[PET-OMat-S (machine-learned potential)] MgHfPtZn (P-42m): aggregate shear-wave velocity VS = 1.963 km/s, Debye characteristic temperature from elastic data = 253.7 K